First-principles data

Ba<sub>2</sub>Br<sub>5</sub>Cs [P2<sub>1</sub>/c] / r2SCAN+rVV10 / isochoric heat capacity (50 K): 127.2 J/(mol K) / isochoric heat capacity (100 K): 175.2 J/(mol K) / isochoric heat capacity (200 K): 192.8 J/(mol K) / isochoric heat capacity (298 K): 196.8 J/(mol K) / isochoric heat capacity (600 K): 198.4 J/(mol K) / isochoric heat capacity (1000 K): 199.2 J/(mol K)
MgMnSiO5 [P-1] / r2SCAN+U / isochoric heat capacity (50 K): 10.4 J/(mol K) / isochoric heat capacity (100 K): 40.0 J/(mol K) / isochoric heat capacity (200 K): 96.8 J/(mol K) / isochoric heat capacity (298 K): 132.8 J/(mol K) / isochoric heat capacity (600 K): 176.0 J/(mol K) / isochoric heat capacity (1000 K): 190.4 J/(mol K)
Ge<sub>3</sub>Ni<sub>4</sub>Si [P2<sub>1</sub>/m] / DFT (r2SCAN) / vibrational entropy (50 K): 13.6 J/(mol K) / vibrational entropy (100 K): 60.8 J/(mol K) / vibrational entropy (200 K): 157.6 J/(mol K) / vibrational entropy (298 K): 227.2 J/(mol K) / vibrational entropy (600 K): 360.0 J/(mol K) / vibrational entropy (1000 K): 460.8 J/(mol K)
amorphous Nb<sub>0.5</sub>Hf<sub>0.25</sub>La<sub>0.25</sub>O<sub>2.12</sub> / r2SCAN+rVV10 (remark: a learned potential made the glass) / vibrational entropy at 300 K: 2.53 k_B per atom / zero-point energy: 66.7 meV/atom
Al<sub>3</sub>Ge<sub>2</sub>RhY<sub>3</sub> [P-62m] / PBEsol+DMFT / electronic heat capacity coefficient γ: 6.039 mJ/(mol K²)
ScZrRuIr [F-43m], (110) surface, 4.5 Å film / PBEsol+DMFT / electronic heat capacity coefficient γ: 3.632 mJ/(mol K²)
FeHf<sub>3</sub>Mn<sub>2</sub> [P4/mmm] / DFT (r2SCAN) / energy above hull: 113 meV/atom / cohesive energy: 5.08 eV/atom / states at Fermi level: 0.76 per eV per atom / unenhanced Sommerfeld coefficient: 10.68 mJ/(mol K²) / density: 11.68 g/cm³ / formation energy with spin-orbit coupling: -0.058 eV/atom
AuNiPt<sub>4</sub> [P4/mmm] / PBEsol+DMFT / electronic heat capacity coefficient γ: 27.282 mJ/(mol K²)